{"formula": "Sc4CON2", "sg": "I4/mmm", "xc": "DFT-r2SCAN", "states at the Fermi level per eV per atom of its element (Sc 3d)": 0.014, "states at the Fermi level per eV per atom of its element (C 2p)": 0.038, "states at the Fermi level per eV per atom of its element (O 2p)": 0.002, "states at the Fermi level per eV per atom of its element (N 2p)": 0.006}
{"formula": "SnTiAs", "sg": "P4/nmm", "xc": "DFT-r2SCAN", "states at the Fermi level per eV per atom of its element (Ti 3d)": 1.05, "states at the Fermi level per eV per atom of its element (Sn 5s)": 0.046, "states at the Fermi level per eV per atom of its element (Sn 5p)": 0.42, "states at the Fermi level per eV per atom of its element (As 4s)": 0.012, "states at the Fermi level per eV per atom of its element (As 4p)": 0.16}
{"formula": "Al3Au5La2", "sg": "Ibam", "xc": "DFT-r2SCAN", "states at the Fermi level per eV per atom of its element (La 5d)": 1.03, "states at the Fermi level per eV per atom of its element (La 4f)": 0.095, "states at the Fermi level per eV per atom of its element (Au 5d)": 0.098, "states at the Fermi level per eV per atom of its element (Al 3p)": 0.60}
{"formula": "Ti3VIr2", "sg": "P-3m1", "xc": "DFT-r2SCAN", "states at the Fermi level per eV per atom of its element (Ti 3d)": 0.60, "states at the Fermi level per eV per atom of its element (V 3d)": 1.18, "states at the Fermi level per eV per atom of its element (Ir 5d)": 0.13}
{"formula": "Ni4ScLa", "sg": "F-43m", "xc": "DFT-r2SCAN", "states at the Fermi level per eV per atom of its element (La 5d)": 0.24, "states at the Fermi level per eV per atom of its element (La 4f)": 0.051, "states at the Fermi level per eV per atom of its element (Sc 3d)": 0.34, "states at the Fermi level per eV per atom of its element (Ni 3d)": 0.29}
{"formula": "Rh2Se", "sg": "Cmcm", "xc": "r²SCAN+rVV10", "states at the Fermi level per eV per atom of its element (Rh 4d)": 0.62, "states at the Fermi level per eV per atom of its element (Se 4p)": 0.12}
{"formula": "CrYB4", "sg": "Pbam", "xc": "DFT-r2SCAN", "states at the Fermi level per eV per atom of its element (Y 4d)": 0.082, "states at the Fermi level per eV per atom of its element (Cr 3d)": 0.096, "states at the Fermi level per eV per atom of its element (B 2p)": 0.011}
{"formula": "AuTe2Br", "sg": "Cm", "xc": "r²SCAN+rVV10", "states at the Fermi level per eV per atom of its element (Au 5d)": 0.035, "states at the Fermi level per eV per atom of its element (Te 5s)": 0.004, "states at the Fermi level per eV per atom of its element (Te 5p)": 0.090, "states at the Fermi level per eV per atom of its element (Br 4p)": 0.035}